Sr2RhZn2 (space group C2/m) | r²SCAN | volume of the conventional unit cell (20 atoms): 511.8 Å³ | volume per atom: 25.59 Å³
monoclinic Ti$_2$CN (space group No. 8) | PET-OMat-S (machine-learned potential) | unit-cell volume: 237.8 Å³ | number of atoms in the cell: 24
cubic PbTaO$_3$ (space group No. 221) | GGA-PBEsol | unit-cell volume (5 atoms): 66.02 Å³
triclinic Cu$_{17}$Ag$_{23}$ (space group No. 1) | r²SCAN | unit cell volume (40 atoms): 596.0 Å³